Calculated properties

Within DFT-r2SCAN, Au8Al3 with Bi on 4 of 12 Al sites (remark: it fails the test of stability) is found to have a relative formation volume of -2.80 %, a formation energy of -0.135 eV/atom and an energy relative to competing phases of 0.059 eV/atom.
co-substituted Au5Sn (Fe on 10/20 Au sites, Zn on 2/4 Sn sites) was studied in DFT-r2SCAN (remark: it fails the test of stability), where its relative formation volume equals -0.738 %, its formation energy equals 0.0643 eV/atom and its energy relative to competing phases equals 0.15 eV/atom.